Computed values

Task: estimate the DFT (LDA) result for Sc₂CrN₃ (space group C2/m) (remark: doubtful: it includes the strain energy of another functional's geometry).
Answer: formation energy from the elements -1.99 eV atom⁻¹